First-principles data

At the r²SCAN+rVV10 with HSE06 band edges level, Be(0001) on Ti-ended PbTiO3(100) (tetragonal perovskite structure) shows an n-SBH of 0.78 eV.